When tetragonal Ni1 Pr1 Sb2 in P4/nmm, no. 129 is calculated with DFT (r2SCAN), the K is 75 GPa.